Computed values

GaAl2P3 (P3m1), +1% uniaxial strain along [0001]; DFT (PBEsol); calculated smallest direct gap 2.030 eV
rhombohedral KNa2Au3SbP (R3m), (0001)-plane biaxial strain: +1.6%; SOGGA11-X; calculated smallest direct gap 2.486 eV